{"compound": "orthorhombic Rh3B", "space_group": "Pnma", "method": "DFT (r2SCAN)", "ΔE_f [eV atom⁻¹]": -0.20}
{"compound": "orthorhombic Mo6W5Ta", "space_group": "Immm", "method": "DFT (r2SCAN)", "ΔE_f [eV atom⁻¹]": -0.06}
{"compound": "monoclinic Pd3IrGe4", "space_group": "Pm", "method": "DFT (r2SCAN)", "ΔE_f [eV atom⁻¹]": -0.42}
{"compound": "monoclinic ordered Ta0.5Nb0.5GeAs3", "space_group": "C2/m", "method": "r2SCAN+rVV10", "ΔE_f [eV atom⁻¹]": -0.32}
{"compound": "orthorhombic Pt2Ir3Rh2", "space_group": "Cmmm", "method": "DFT (r2SCAN)", "ΔE_f [eV atom⁻¹]": 0.04}
{"compound": "rhombohedral Au2Ti3C2", "space_group": "R-3m", "method": "DFT (r2SCAN)", "ΔE_f [eV atom⁻¹]": -0.76}
{"compound": "tetragonal IrOsRbP2", "space_group": "I-4m2", "method": "DFT (r2SCAN)", "ΔE_f [eV atom⁻¹]": -0.66}
{"compound": "orthorhombic PdBa2Ge", "space_group": "Amm2", "method": "LDA+SOC", "remark": "doubtful: it includes the strain energy of another functional's geometry", "ΔE_f [eV atom⁻¹]": -0.59}
{"compound": "orthorhombic IrBaSb2", "space_group": "Cmcm", "method": "r2SCAN+rVV10", "ΔE_f [eV atom⁻¹]": -0.79}
{"compound": "tetragonal ZnPt2W", "space_group": "P4/mmm", "method": "DFT (r2SCAN)", "ΔE_f [eV atom⁻¹]": -0.41}
{"compound": "cubic V4TiO12", "space_group": "P213", "method": "DFT (r2SCAN)", "ΔE_f [eV atom⁻¹]": -2.60}
{"compound": "orthorhombic Bi2In2PdAg", "space_group": "F222", "method": "r2SCAN+SOC", "ΔE_f [eV atom⁻¹]": -0.06}
{"compound": "monoclinic La6Si2AsTe3", "space_group": "C2/m", "method": "r2SCAN+rVV10", "ΔE_f [eV atom⁻¹]": -1.56}
{"compound": "tetragonal RuMoNb2", "space_group": "P4/mmm", "method": "RPA@r2SCAN", "ΔE_f [eV atom⁻¹]": -0.25}
{"compound": "LaCo3Ga2", "space_group": "P6/mmm", "method": "DFT (r2SCAN)", "ΔE_f [eV atom⁻¹]": -0.23}
{"compound": "monoclinic Y3CS", "space_group": "C2", "method": "DFT (PBEsol)", "ΔE_f [eV atom⁻¹]": -1.07}